DFT results

Calculations on Rh1 V1 Zr2 (P4/mmm, no. 123) with PET-OMat-S (machine-learned potential) yield a minimum optical phonon frequency ω_min at the Γ point (imaginary modes negative) of 97.73 cm⁻¹.

Calculations on Ca2 S3 Y1 (P-3m1, no. 164) with HSE06 hybrid DFT yield a minimum optical phonon frequency ω_min at the Γ point (imaginary modes negative) of 119.8 cm⁻¹.

With GGA-PBEsol, we obtain for Al1 Ga1 P2 (P-4m2, no. 115) (+0.5% biaxial strain in the (001) plane) a minimum optical phonon frequency ω_min at the Γ point (imaginary modes negative) of 117.7 cm⁻¹, a direction-averaged lattice contribution to the thermal conductivity at 300 K of 45.56 W/(m·K), a 300 K lattice thermal conductivity (LTC) transverse to the c axis of 48.45 W/(m·K), a c-axis lattice thermal conductivity at 300 K of 39.80 W/(m·K) and an orientation-averaged phonon thermal conductivity at 300 K for isotopically pure material of 46.63 W/(m·K).

With GGA-PBEsol, we obtain for Ga2 Sb1 Te4 (I4/m, no. 87) a minimum optical phonon frequency ω_min at the Γ point (imaginary modes negative) of -86.89 cm⁻¹.

Calculations on Ca1 Cu1 La1 Pd1 (F-43m, no. 216) with HSE06 hybrid DFT yield a minimum optical phonon frequency ω_min at the Γ point (imaginary modes negative) of 55.22 cm⁻¹.

With GGA-PBEsol, we obtain for SrGaB2O6 (R-3) (+1% biaxial strain in the (0001) plane) a minimum optical phonon frequency ω_min at the Γ point (imaginary modes negative) of 123.1 cm⁻¹.

Calculations on F6 Rb1 Ta1 (Fm-3m, no. 225) with PET-MAD-S 1.6 (machine-learned potential) yield a minimum optical phonon frequency ω_min at the Γ point (imaginary modes negative) of 58.04 cm⁻¹.

With GGA-PBEsol, we obtain for Al1 Ga3 In3 P7 (R3m, no. 160) a minimum optical phonon frequency ω_min at the Γ point (imaginary modes negative) of 34.30 cm⁻¹.